Computed values

ordered In0.5Al0.5F2 (#5) / PBE / cell volume 279.6 Å³ / number of atoms in the cell 12
BaTiSb2 (#139) / PBEsol / unit cell volume (Z = 4) 489.3 Å³ / volume per atom 30.58 Å³
Au3AgIn5 (#119) / PET-OMat-S (machine-learned potential) / unit-cell volume 433.1 Å³ / number of formula units Z 2
RaYb2F8 (#12) / r2SCAN / unit-cell volume 308.7 Å³ / number of atoms in the cell 22 / volume per atom 14.03 Å³
CoCuAs (#216) / optPBE-vdW / volume of the unit cell (12 atoms) 173.5 Å³
Pb6Se5 (#12) / PBEsol / unit cell volume 645.2 Å³ / number of atoms in the cell 22 / volume per atom 29.33 Å³
phase III nitrate of potash / HSE06 / cell volume (hexagonal axes, 15 atoms) 242.2 Å³ / volume per atom 16.15 Å³
Be(NH2)Br (C2221) / r2SCAN+rVV10 / volume of the conventional unit cell 252.8 Å³ / number of formula units Z 4
K2Mo2O7 (P-1) / PBE+D3 / cell volume V 356.0 Å³ / number of formula units Z 2
ScPt8 (I4/mmm) / r2SCAN / unit-cell volume 278.6 Å³ / number of atoms in the cell 18 / volume per atom 15.48 Å³
Ag5Sb (Cmmm) / r2SCAN+rVV10 / cell volume V 219.1 Å³ / number of formula units Z 2
Ru4Cu5Al3 (P3m1) / HSE06 / volume of the unit cell 154.9 Å³ / number of formula units Z 1 / volume per atom 12.91 Å³
BaHgAsF (#129) / PET-MAD-S 1.6 (machine-learned potential) / cell volume V 189.1 Å³ / number of formula units Z 2
In5GaAs2P4 (#1) / r2SCAN / volume of the conventional unit cell (Z = 1) 307.3 Å³
MgSb2O6 (P-31m) / HSE06 / conventional cell volume 105.1 Å³ / number of atoms in the cell 9
Sc2MoO6 (#150) / r2SCAN / unit cell volume 313.7 Å³ / number of atoms in the cell 27